* Ge₂SeS (No. 62): rev-vdW-DF2 net magnetic moment 0.00 μB per formula unit
* TiZn₃Ge₂N₆ (No. 33): HSE06 hybrid DFT total magnetic moment 0.00 μB per formula unit
* Sr2MnRh4Sb3 (P-4m2): r2SCAN meta-GGA total magnetic moment 0.00 μB per formula unit
* ThSc₈N₉ (No. 139): r2SCAN meta-GGA magnetic moment 0.00 μB per formula unit
* MnCuCs₂I₆ (No. 139): M06-SX magnetic moment 4.0 μB/formula unit
* GdOH (No. 166): r2SCAN meta-GGA (remark: other calculations of this phase find no net moment) total spin moment per formula unit 7.00 μB
* ReZnPb₂O₆ (No. 87): HSE06 hybrid DFT (remark: another spin order may be lower) magnetic moment per formula unit 1.0 μB
* SrSbO₂Te (No. 63): r2SCAN meta-GGA total magnetic moment per formula unit 0.00 μB
* GdTlS₂ (No. 166): r²SCAN+rVV10 net magnetic moment 0.00 μB per formula unit
* Cr3Fe3GeAs2 (P-62m): HISS (remark: doubtful: the run may have ended in a false, metastable or unconverged electronic or spin state; other calculations of this phase find no net moment) total spin moment 16.68 μB/formula unit
* CuNi₂Co (No. 10): DFT (PBE) (remark: another spin order may be lower) net magnetic moment 2.70 μB/formula unit
* LiNiO₂ (lithium nickelate) (No. 88): r²SCAN+U (remark: the magnetic order is undecided) total spin moment 0.50 μB per formula unit
* Co₂Fe₃ (No. 166): DFT-LDA total magnetic moment per formula unit 10.59 μB
* Tm3Lu5O12 (R-3): HSE06 hybrid DFT (remark: 4f moments left out) net magnetic moment 0.00 μB per formula unit
* IrZnLa₂O₆ (No. 14): DFT (PBEsol) magnetic moment 0.91 μB per formula unit
* zircon-type lutetium orthophosphate: r²SCAN+D4 net moment per formula unit 0.00 μB
* rhombohedral perovskite NiLaO₃: HISS total magnetic moment per formula unit 1.0 μB
* CuPtMg₄ (No. 97): r2SCAN meta-GGA net moment per formula unit 0.00 μB
* NaHf3Pd5 (P4/nmm): r²SCAN+rVV10 total magnetic moment per formula unit 0.00 μB
* ZrNiO₃ (No. 148): DFT-LDA (remark: other calculations of this phase find no net moment) M_tot per f.u. 2.0 μ_B
* LaPO4 (P21/c): r2SCAN meta-GGA magnetic moment 0.00 μB/formula unit
* VAg₂BaTeS₂Se (No. 1): EV93 (remark: another spin order may be lower) M_tot per f.u. 1.00 μ_B
* HfMnO₄ (No. 13): r²SCAN+U magnetic moment 0.00 μB/formula unit
* Pt₂Sn₂VS₁₀ (No. 164): TASK (remark: another spin order may be lower) total magnetic moment per formula unit 1.04 μB
* rutile manganese difluoride (No. 136): AM05 (remark: not the ground state) total spin moment 5.00 μB per formula unit
* TaHfMnO₆ (No. 102): DFT (PBE) magnetic moment 0.00 μB per formula unit
* NiSr₆Ba₂ (No. 225): r²SCAN+rVV10 (remark: the magnetic order is undecided) magnetic moment per formula unit 0.38 μB
* SnAlNi₃ (No. 62): r2SCAN meta-GGA net magnetic moment 0.00 μB per formula unit
* GaCoCrC (No. 164): r2SCAN meta-GGA total magnetic moment 0.00 μB/formula unit
* BiPd₂Mg₃ (No. 123): r2SCAN meta-GGA net magnetic moment 0.00 μB/formula unit
* BiSn₇Pd₄ (No. 215): r2SCAN meta-GGA total magnetic moment 0.00 μB per formula unit
* Sc3AgC (R-3c): r2SCAN meta-GGA total spin moment per formula unit 0.6 μB